DFT results

With HSE06, we obtain for double perovskite TaLuBa2O6 a unit cell volume of 589.6 Å³ and a number of atoms in the cell of 40.
Calculations on hexagonal TaScC2 [P6_3/mmc, hexagonal] with PET-OMat-S (machine-learned potential) yield a unit cell volume of 94.64 Å³, a number of atoms in the cell of 8 and a volume per atom of 11.83 Å³.
With PBE, we obtain for rhombohedral AlYO3 [R-3c, rhombohedral] a unit cell volume (hexagonal axes) of 310.5 Å³ and a number of formula units Z of 6.
With r²SCAN, we obtain for orthorhombic Rh6FeCr5 [Immm, orthorhombic] a unit cell volume of 323.3 Å³, a number of atoms in the cell of 24 and a volume per atom of 13.47 Å³.
With WC, we obtain for CoPt2Cu [P4/mmm] a unit cell volume (4 atoms) of 53.00 Å³.
Calculations on cubic perovskite SnCaO3 [Pm-3m, cubic] with optB88-vdW yield a unit cell volume (5 atoms) of 67.43 Å³ and a volume per atom of 13.49 Å³.
Calculations on tetragonal MnCoRhTa [I-4m2, tetragonal] with MACE-MPA-0 (machine-learned potential) yield a unit cell volume (8 atoms) of 112.2 Å³ and a volume per atom of 14.03 Å³.
Calculations on orthorhombic Sc2GeAs [Cmcm, orthorhombic] with r²SCAN yield a unit cell volume of 318.6 Å³, a number of formula units Z of 4 and a volume per atom of 19.91 Å³.
With r2SCAN+rVV10, we obtain for monoclinic As5Te7I [Cm, monoclinic] a unit cell volume of 789.9 Å³ and a number of atoms in the cell of 26.
With PBE, we obtain for monoclinic SnGe2O6 [C2, monoclinic] a unit cell volume (Z = 2) of 281.5 Å³ and a volume per atom of 15.64 Å³.
Calculations on orthorhombic Sn3Pb3STe5 [Pmmm, orthorhombic] with PET-OMAD-S (machine-learned potential) yield a unit cell volume (Z = 1) of 373.3 Å³.
Calculations on LaMnGa [P-62m] with r²SCAN yield a unit cell volume of 211.9 Å³ and a number of atoms in the cell of 9.
Calculations on brannerite-type V2ZnO6 with r²SCAN yield a unit cell volume (Z = 2) of 197.3 Å³ and a volume per atom of 10.96 Å³.
Calculations on orthorhombic Al3PAs2 [Pmm2, orthorhombic] with N12 yield a unit cell volume (12 atoms) of 256.5 Å³.
With HISS, we obtain for rhombohedral WSc6O12 [R-3, rhombohedral] a unit cell volume (hexagonal axes, Z = 3) of 639.3 Å³.
Calculations on tetragonal TiHfPbSrO6 [I-4, tetragonal] with PBEsol yield a unit cell volume of 255.0 Å³ and a number of atoms in the cell of 20.
With PBE, we obtain for orthorhombic GaPdGd [Pnma, orthorhombic] a unit cell volume of 244.1 Å³ and a number of formula units Z of 4.
Calculations on orthorhombic BaTeS3 [Pnma, orthorhombic] with r2SCAN+rVV10 yield a unit cell volume (Z = 4) of 564.4 Å³.
With r2SCAN+rVV10, we obtain for monoclinic Al4Au3Mg4LiO12 [C2/m, monoclinic] a unit cell volume of 477.1 Å³ and a number of atoms in the cell of 48.
With HSE06, we obtain for monoclinic Sn2Au [C2/m, monoclinic] a unit cell volume of 285.7 Å³, a number of atoms in the cell of 12 and a volume per atom of 23.81 Å³.
Calculations on rhombohedral ReCl3 [R-3m, rhombohedral] with PBE0 (remark: it relaxed far from the starting structure) yield a unit cell volume (hexagonal axes, 72 atoms) of 2272 Å³.
With HSE06, we obtain for tetragonal ZnPdZr4 [P4/mmm, tetragonal] a unit cell volume (Z = 1) of 121.3 Å³.
Calculations on monoclinic CuAuRb2Te2 [C2/m, monoclinic] with HSE06 yield a unit cell volume (Z = 2) of 488.0 Å³.
Calculations on CdIn2GeO6 [R3] with r²SCAN yield a unit cell volume (hexagonal axes, Z = 3) of 359.7 Å³ and a volume per atom of 11.99 Å³.